theta-TaN in P-6m2 was studied in MACE-MPA-0 (machine-learned potential), where its unit cell volume (2 atoms) equals 21.71 Å³.
RbAuO in I4/mmm was studied in PBE, where its unit cell volume equals 608.9 Å³, its number of formula units Z equals 8 and its volume per atom equals 25.37 Å³.
Within PBE, CuAlCl4 in P-42c is found to have a unit cell volume of 320.8 Å³, a number of formula units Z of 2 and a volume per atom of 26.73 Å³.
YbCuTeF in P4/nmm was studied in r2SCAN, where its cell volume V (Z = 2) equals 149.7 Å³ and its volume per atom equals 18.71 Å³.
Within r2SCAN+U, ZrTiVO6 in Pca2_1 is found to have a volume of the unit cell (36 atoms) of 379.1 Å³.
Cd3PCl3 in Pnma was studied in r2SCAN+rVV10, where its unit cell volume equals 720.4 Å³ and its number of atoms in the cell equals 28.
Within OFR2, Hf4Ti4BiAsSb2 in Amm2 is found to have a unit cell volume (24 atoms) of 465.1 Å³.
Within MS2, Nb4As2O in P-6m2 is found to have a unit cell volume of 115.6 Å³, a number of formula units Z of 1 and a volume per atom of 16.52 Å³.
Within PBE, YCr4Ge2 in P42/mnm is found to have a unit-cell volume of 215.6 Å³ and a number of atoms in the cell of 14.
YRu2P2 in Fmmm was studied in HSE06, where its unit cell volume (20 atoms) equals 306.5 Å³.
beta-Al2TiO5 in Cmcm was studied in HSE06, where its volume of the conventional unit cell equals 323.2 Å³ and its number of formula units Z equals 4.
Cu2GeSeS2 in Cc was studied in r2SCAN, where its volume of the unit cell equals 462.9 Å³, its number of atoms in the cell equals 24 and its volume per atom equals 19.29 Å³.
KMgP in P6_3/mmc was studied in r2SCAN, where its unit cell volume equals 164.8 Å³, its number of atoms in the cell equals 6 and its volume per atom equals 27.47 Å³.
Ag2HgSiSe3Te in Cm was studied in HSE06, where its conventional cell volume (16 atoms) equals 437.4 Å³ and its volume per atom equals 27.33 Å³.
In2GeSTe2 in Fmm2 was studied in PBEsol, where its conventional cell volume equals 617.5 Å³ and its number of atoms in the cell equals 24.
La2Mg4IrPd in Amm2 was studied in r2SCAN, where its unit cell volume equals 373.0 Å³ and its number of atoms in the cell equals 16.